DFT results

| compound | space group | functional | width of hyperbolic range [eV] | mean interband ε2 from 800 to 2500 nm |
|---|---|---|---|---|
| CeYCu2Si2 | P-3m1 | r2SCAN meta-GGA | 0.00 | 29 |
| Zr6C2O | Pnnm | r2SCAN meta-GGA | 0.00 | 35 |
| covellite CuS | P63/mmc | r2SCAN meta-GGA | 0.98 | 3.8 |
| Ga6AlSn | P4/mmm | r2SCAN meta-GGA | 0.00 | 85 |
| MgRh3Al2 | P4/mmm | r2SCAN meta-GGA | 0.00 | 22 |
| CaAu2Zn10 | Fmmm | r2SCAN meta-GGA | 0.00 | 64 |
| MgGaSnS4 | Imma | r2SCAN meta-GGA | 0.33 | 0.95 |
| BaInSn4 | Immm | r2SCAN meta-GGA | 0.00 | 53 |
| BaPd2Ag3 | P6/mmm | r2SCAN meta-GGA | 0.00 | 21 |
| Au3Ge2 | Cmcm | r2SCAN meta-GGA | 0.00 | 61 |
| Hf2ZrNbN | P4/mmm | r2SCAN meta-GGA | 0.00 | 33 |
| Sr3Ga2SnSi | Imm2 | r2SCAN meta-GGA | 0.43 | 8.4 |
| PtCuIn4 | P4/mmm | r2SCAN meta-GGA | 0.00 | 30 |
| Ba2Pd4SnAs3 | P-4m2 | r2SCAN meta-GGA | 0.00 | 30 |
| La8P3NSe4 | R-3m | r2SCAN+rVV10 | 0.00 | 7.4 |
| VRu2Rh5 | Fmm2 | r2SCAN meta-GGA | 0.00 | 89 |
| La2Pd3Ga2 | Cmcm | r2SCAN meta-GGA | 0.00 | 39 |
| Sr4InAl3 | Pmm2 | r2SCAN meta-GGA | 0.00 | 19 |
| Y4IrPd2 | R-3m | r2SCAN meta-GGA | 0.00 | 38 |
| Mg5Ir2AgIn2 | P4/mbm | r2SCAN meta-GGA | 0.00 | 44 |
| SrIrGeSi2 | I4mm | r2SCAN meta-GGA | 0.00 | 43 |
| MoNiGa | Imma | r2SCAN meta-GGA | 0.00 | 44 |
| IrSb | P63/mmc | r2SCAN meta-GGA | 0.00 | 17 |
| Y2Ni4InGe3 | P-4m2 | r2SCAN meta-GGA | 0.00 | 25 |